{"formula": "YCo3O6", "sg": "C2/m, #12", "xc": "r2SCAN+U", "√⟨u_a²⟩ of O at 298 K [Å]": 0.062, "rms vibrational amplitude of O in the b direction at 298 K [Å]": 0.062, "square root of the c-axis mean-square displacement (MSD) of O at 298 K [Å]": 0.066}
{"formula": "CoIn", "sg": "P6/mmm, #191", "xc": "r²SCAN", "maximum local moment m_max [μB]": 1.72, "μ_0M_s [T]": 0.52, "modulus of the electron spin polarization P(E_F) [%]": 54, "magnetic energy difference ΔE = E_other − E_FM (lowest-energy other order) [meV per magnetic atom]": 8}
{"formula": "V2Se3S", "sg": "Pm, #6", "xc": "r2SCAN+rVV10", "vanadium 3d density of states at the Fermi energy per eV per vanadium atom": 0.71, "selenium 4p density of states at the Fermi energy per eV per selenium atom": 0.21, "sulfur 3p density of states at the Fermi energy per eV per sulfur atom": 0.13}
{"formula": "amorphous titanium-zirconium-nitrogen (42 at.% Ti, 22 at.% Zr and 36 at.% N)", "xc": "r²SCAN", "remark": "a learned potential made the glass", "300 K resistivity by the Kubo-Greenwood (KG) method [μΩ cm]": 252}
{"formula": "Y2MoO3(SeO3)3", "sg": "P-1, #2", "xc": "r²SCAN", "formation enthalpy [eV atom⁻¹]": -2.07}
{"formula": "C9H10O2", "sg": "P21, #4", "xc": "r2SCAN+rVV10", "calculated bandgap [eV]": 4.32}
{"formula": "Ba2Zn3Al5", "sg": "Ibam, #72", "xc": "r²SCAN", "reflectance at a wavelength of 450 nm [%]": 57, "reflectance at a wavelength of 550 nm [%]": 54, "reflectance at a wavelength of 633 nm [%]": 56, "reflectance at a wavelength of 650 nm [%]": 55}
{"formula": "Fe2MnGa", "sg": "Immm, #71", "xc": "r²SCAN", "total magnetic moment per atom [μ_B/atom]": 2.11}